DFT results

HSE06 + spin-orbit coupling run on YGa2BO6 (space group C2/c, monoclinic), conduction-band electrons finished: (PF/τ)_max (300 K) = 2.8 ×10¹⁰ W/(m K² s), (PF/τ)_max (600 K) = 7.7 ×10¹⁰ W/(m K² s), (PF/τ)_max (900 K) = 14 ×10¹⁰ W/(m K² s)
HSE06 run on barium metatantalate (BaTa2O6) (space group P-31m, trigonal), Ta vacancy finished: (3+/2+) CTL above the VBM = 0.33 eV, (3+/2+) CTL below the CBM = 5.60 eV, (0/-) CTL above the VBM = 2.04 eV, (0/-) CTL below the CBM = 3.89 eV, (-/2-) CTL above the VBM = 2.81 eV, (-/2-) CTL below the CBM = 3.12 eV
HSE06 run on Mg2PbSnS4 (space group Pmm2) finished: theoretical E_gap = 1.19 eV
r²SCAN + spin-orbit coupling run on tetradymite Bi2Te2S, conduction-band electrons (remark: The undoped crystal's own electrons and holes change the coefficient by 10 μV/K or more up to 10¹⁸ per cm³ at 300 K, up to 10¹⁹ at 600 K and up to 10¹⁹ at 900 K, and the second set's often at heavier doping and lower temperature too. Those values hang on the gap, and on giving electrons and holes the same relaxation time. r2SCAN usually makes a gap too narrow. HSE06 gives these bands a gap of 0.18 eV) finished: Seebeck coefficient α for a doping density of 1e+19/cm³ at 900 K = -97 uV/K, Seebeck coefficient α for a doping density of 1e+20/cm³ at 900 K = -119 uV/K
r²SCAN+rVV10 run on amorphous Ta74Te26 oxide (remark: a learned potential made the glass) finished: electronic dielectric constant εel = 4.30, static dielectric constant κ = 20.2
r2SCAN run on KLiAgPS4 (space group I-4) finished: electron effective mass = 0.79 m₀
v2-sregTM run on Co6PtPd (space group Fm-3m, cubic) finished: theoretical E_gap = 0.00 eV
r²SCAN+U run on Na2RaU2O7 (space group I4/mmm, tetragonal) finished: EFG tensor eigenvalue Vzz for Na = 1.48 ×10²¹ V/m², quadrupole asymmetry parameter for sodium = 0.00, magnitude of CQ(Na) = 3.73 MHz, highest pure quadrupole resonance frequency of sodium = 1.86 MHz, EFG tensor eigenvalue Vzz for Ra = -7.59 ×10²¹ V/m², quadrupole asymmetry parameter for radium = 0.00
r²SCAN+U run on BaW16O42(P2O7)2 (space group C2/m, monoclinic) finished: EFG tensor eigenvalue Vzz for Ba = -12.8 ×10²¹ V/m², quadrupole asymmetry parameter for barium = 0.85, magnitude of CQ(Ba) = 73.2 MHz, highest pure quadrupole resonance frequency of barium = 40.7 MHz, EFG tensor eigenvalue Vzz for P = 4.75 ×10²¹ V/m², quadrupole asymmetry parameter for phosphorus = 0.24
HSE06+D3 run on C6H12S2 (space group P-1, triclinic), 0.5 GPa finished: mean atomic volume = 9.7 Å3/atom
r²SCAN+rVV10 run on ZnAl2Te2Se2 (space group P1, triclinic), evaluated at temperature T = 600 K finished: phonon thermal conductivity along the a axis = 3.2 W m-1 K-1, b-axis lattice thermal conductivity = 3.4 W m-1 K-1, lattice thermal conductivity along the c axis = 3.9 W m-1 K-1
r²SCAN + spin-orbit coupling run on GaSiTe (space group R-3m, rhombohedral), conduction-band electrons (remark: The undoped crystal's own electrons and holes change the coefficient by 10 μV/K or more up to 10¹⁸ per cm³ at 900 K, and the second set's often at heavier doping and lower temperature too. Those values hang on the gap, and on giving electrons and holes the same relaxation time. r2SCAN usually makes a gap too narrow. HSE06 gives these bands a gap of 1.08 eV) finished: Seebeck coefficient α for a doping density of 1e+18/cm³ at 300 K = -482 uV/K, Seebeck coefficient α for a doping density of 1e+19/cm³ at 300 K = -287 uV/K, Seebeck coefficient α for a doping density of 1e+20/cm³ at 300 K = -118 uV/K, Seebeck coefficient α for a doping density of 1e+21/cm³ at 300 K = -47 uV/K
r²SCAN+rVV10 run on iridium tetrafluoride (IrF4) (space group Cmce, orthorhombic) finished: electron effective mass = 6.50 m₀
HSE06 run on Ga3NAs2 (space group P3m1, trigonal) finished: theoretical E_gap = 0.00 eV
HSE06 run on Sc3ZnS (space group Pm-3m) finished: νH = 0.222, polycrystalline longitudinal elastic wave velocity vl = 6.541 km s⁻¹, transverse elastic wave velocity in the polycrystal = 3.909 km s⁻¹, ΘD (elastic) = 461.8 K
r2SCAN run on Mn2Co4GaSn (space group R-3m) finished: net magnetization = 1.15 T, P(EF) = 13 %